Q: What does DFT (r2SCAN) give for K3TaF8 (space group P63mc)?
A: The energy of formation is -3.39 eV/atom.

Task: estimate the r2SCAN+rVV10 result for C12H16Br2O2 (space group P-1).
Answer: electrons per atom (filled shells, Br 4p) 5.1 and band centre from the valence band top (filled shells, Br 4p) -1.80 eV